DFT results

| compound | symmetry | method | remark | result |
|---|---|---|---|---|
| ZrWS2Se2 | #6 | GFN1-xTB (tight binding) | doubtful: it relaxed to a cell whose proportions differ from the given one's by over 8% | cell volume 242.8 Å³; number of formula units Z 2 |
| Cu2Ag2TiTe4 | #5 | GAM | - | unit-cell volume 533.0 Å³; number of formula units Z 2 |
| EuIn2IrSn2 | #63 | PBE+U | - | conventional cell volume 592.6 Å³; number of formula units Z 4; volume per atom 24.69 Å³ |
| Tl-2212 (Tl2Ba2CaCu2O8) | - | HSE06 hybrid DFT | - | cell volume V (30 atoms) 447.9 Å³ |
| CaGeH | #63 | r2SCAN meta-GGA | - | unit cell volume (Z = 4) 208.4 Å³ |
| Sr3Ca | #221 | DFT (PBE) | - | volume of the conventional unit cell (4 atoms) 205.8 Å³; volume per atom 51.45 Å³ |
| Sr2Pt2Al3 | C2/m | DFT (PBEsol) | - | cell volume (14 atoms) 303.9 Å³ |
| K2Cd2O3 | #14 | r2SCAN meta-GGA | - | volume of the unit cell 254.7 Å³; number of formula units Z 2; volume per atom 18.19 Å³ |